We ran GGA-PBEsol on In5BP6 (C2/m) (at 15 GPa) and found that its longest In bond length in the first coordination shell is 2.668 Å and its volume change is -13.92 %.